Cmcm Sr2Ta2O7(010) grown on P4mm BaTiO3(110) by r2SCAN+rVV10 → work of separation 1.07 J/m², shortest distance across 2.37 Å, interface dipole -0.43 eV
type-I clathrate Ba4Si23 by r2SCAN → nearest neighbours (Si–Si) 2.32 Å, nearest neighbours (Ba–Si) 3.32 Å
BaAg2HfSeS3 (space group P1) by PET-OMat-S+D3(BJ) (machine-learned potential) → volume 25.1 Å³ per atom
tetragonal Ge2 La2 O1 Y2 (space group I4/mmm, no. 139), N-for-O substitution, on 1 of 5 sublattice sites by r2SCAN → lattice constant a 4.585 Å, lattice constant c 16.33 Å, mean distance from the doped site to its 4 nearest neighbours 2.281 Å, change in volume per atom 0.377 %